Calculated properties

GGA-PBEsol run on CoEuGe3 [I4mm], lead replacing germanium (PbGe) (6-fold site), 1 in every 15 substituted finished: substitution energy = 1.23 eV
GGA-PBEsol run on Al5NiTi [P4/mmm], platinum replacing nickel (PtNi), 1 in every 4 substituted finished: substitution energy = -0.71 eV
r2SCAN+SOC run on BaPt2Zn2 [I4/mmm], La substituting for Ba, 1 in 5 finished: substitution energy = -0.90 eV
SCAN+rVV10 run on ZrSi2 [C2/c], tungsten replacing zirconium (WZr), 1 in every 10 substituted (remark: doubtful: it includes the strain energy of another functional's geometry) finished: substitution energy = 3.04 eV